Task: estimate the DFT-r2SCAN result for Li<sub>3</sub>Tl<sub>2</sub>Br<sub>5</sub> in C2/m, No. 12.
Answer: unit cell volume (Z = 2) 556.3 Å³

Task: estimate the DFT-r2SCAN result for Ta<sub>6</sub>W<sub>3</sub>Re in P2<sub>1</sub>/m, No. 11.
Answer: unit cell volume (20 atoms) 337.4 Å³

Task: estimate the r2SCAN+rVV10 result for C<sub>14</sub>H<sub>11</sub>Br<sub>2</sub>N<sub>3</sub>O<sub>2</sub> in P-1, No. 2.
Answer: unit cell volume (64 atoms) 735.4 Å³

Q: What does DFT-PBEsol give for Ni2TlS2 in I4/mmm?
A: The unit cell volume (Z = 2) is 173.4 Å³.

Q: What does DFT-PBEsol give for Hf2FeSi in I-4m2?
A: The unit cell volume is 259.5 Å³ and the number of atoms in the cell is 16.

Task: estimate the HSE06+D3(BJ) result for ordered HfTaTe<sub>0.5</sub>Se<sub>0.5</sub> in Imma, No. 74.
Answer: unit cell volume 482.4 Å³ and number of atoms in the cell 24

Task: estimate the DFT-r2SCAN result for Ni6IrAl6Si2 in R3m.
Answer: unit cell volume (hexagonal axes) 556.2 Å³, number of formula units Z 3 and volume per atom 12.36 Å³

Q: What does PET-OMAD-S (machine-learned potential) give for LiTlO<sub>2</sub> in P3m1, No. 156?
A: The unit cell volume (Z = 1) is 51.46 Å³.

Q: What does PET-MAD-S 1.6 (machine-learned potential) give for GaAlSe<sub>3</sub> in R-3c, No. 167?
A: The unit cell volume (hexagonal axes, Z = 6) is 666.3 Å³.

Task: estimate the DFT (LDA) result for In<sub>4</sub>PAs<sub>3</sub> in Pc, No. 7.
Answer: unit cell volume 430.9 Å³ and number of formula units Z 2

Task: estimate the DFT-r2SCAN result for calcium pyroborate in P2<sub>1</sub>/c, No. 14.
Answer: unit cell volume 427.0 Å³, number of atoms in the cell 36 and volume per atom 11.86 Å³

Task: estimate the r2SCAN+rVV10 result for GdHg<sub>2</sub> in P6/mmm, No. 191.
Answer: unit cell volume (3 atoms) 70.71 Å³